{"formula": "Cd2AsBr", "sg": "I-42d", "xc": "r²SCAN+rVV10", "V_zz at the Br nucleus [×10²¹ V/m²]": 0.90, "EFG asymmetry (Br)": 0.00, "modulus of the bromine nuclear quadrupole coupling e²Qq/h [MHz]": 6.74, "highest NQR transition frequency for Br [MHz]": 3.37}